DFT results

crystal  symmetry  method  maximum phonon frequency [cm^-1]  phonon band centre [cm^-1]  Debye temp. (from avg. phonon frequency) [K]  largest gap in the vibrational density of states (VDOS) [cm^-1]  ZPVE [meV per atom]  constant-volume specific heat capacity at 298 K [J/(g K)]
Cr3AlC2  P63/mmc  r2SCAN meta-GGA  713  363  695  99  67.4  0.552